DFT (r2SCAN) predicts that K2 O6 Sn1 U1 (Fm3̄m, No. 225) has an electron DOS mass mde of 47 m0, an effective density of states in the conduction band at room temperature of 8e+21 cm^-3, an energy separation to the next conduction band of 0.67 eV, a hole effective mass mp* of 4.7 m0, a m*_DOS,h of 17 m0 and a valence band effective density of states Nv at room temperature of 1.8e+21 cm^-3.
DFT (r2SCAN) predicts that Cu1 Pt1 S2 Sb1 (Cmc2₁, No. 36) has an average Bader charge of Cu of 0.57 e, an average Bader charge of Pt of -0.28 e, an average Bader charge of Sb of 1.01 e and an average Bader charge of S of -0.65 e.